| Compound | Symmetry | Functional | Remark | Formation energy [eV/atom] | measured |
|---|---|---|---|---|---|
| Ag2 Al3 La2 | Cmcm | r2SCAN meta-GGA | - | -0.4 | - |
| rutile magnesium difluoride | - | revPBE+D3 | - | -3.5 | formation enthalpy = -263.8 kcal/mol (298 K) |
| Al2 Ga3 Y1 | P$\bar{3}$m1 | r2SCAN meta-GGA | - | -0.3 | - |
| Cu1 K1 Mg1 S2 | P2/c | r2SCAN meta-GGA | - | -1.2 | - |
| Ga2 Nb2 Zr1 | P4/mbm | r2SCAN meta-GGA | - | -0.5 | - |
| Y3NiSi3 | Imm2 | r2SCAN meta-GGA | - | -0.8 | - |
| Ac5 Ge1 Te4 | I4/m | DFT (PBEsol) | - | -1.4 | - |
| SrCaB4C4 | P4/mcc | HSE06 hybrid DFT | - | -0.3 | - |
| KSbF6 | R-3 | DFT (PBEsol) | - | -2.6 | - |
| Ca4 Ir1 Pt1 | C2/c | r2SCAN meta-GGA | - | -0.6 | - |
| Ag4 Pd1 Rh1 | Pmmm | BLYP | doubtful: it includes the strain energy of another functional's geometry | 0.2 | - |
| F11 O5 Sb7 | C2 | r2SCAN meta-GGA | - | -2.1 | - |
| O3 Pt1 Si1 | C2/m | r²SCAN+rVV10 | - | -1.7 | - |
| Be2 S4 Si1 | I$\bar{4}$ | r2SCAN meta-GGA | - | -1.0 | - |
| S5 Sc5 Se1 | C2/m | HSE06 hybrid DFT | doubtful: it includes the strain energy of another functional's geometry | -2.1 | - |
| Ag4SnBi | F-43m | r2SCAN meta-GGA | - | 0.1 | - |